With DFT (r2SCAN), we obtain for NiHoSrH5 (P2_1/m) a cell volume V (16 atoms) of 175.2 Å³.

With DFT (r2SCAN), we obtain for Au6AgBa2Si (R-3m) a unit cell volume (hexagonal axes) of 738.0 Å³ and a number of atoms in the cell of 30.

Calculations on MnBi3Tl4S8 (R-3m) with r2SCAN+rVV10 yield a volume of the conventional unit cell (hexagonal axes, 48 atoms) of 1203 Å³.

Calculations on tetragonal AlPt3 (P4/mbm) with DFT (r2SCAN) yield a cell volume V (Z = 4) of 236.0 Å³.

With DFT (r2SCAN), we obtain for OsMgO4 (P2/c) a unit cell volume (12 atoms) of 130.3 Å³ and a volume per atom of 10.86 Å³.

With r2SCAN+rVV10, we obtain for C15H5NO9Ru3S (P-1) a volume of the conventional unit cell of 963.6 Å³ and a number of formula units Z of 2.

With DFT-PBEsol, we obtain for Au2Cu (I4/mmm) a unit cell volume (6 atoms) of 90.91 Å³ and a volume per atom of 15.15 Å³.

Calculations on RuCoS4 (P2_1/c) with DFT (r2SCAN) yield a unit-cell volume of 174.8 Å³, a number of formula units Z of 2 and a volume per atom of 14.57 Å³.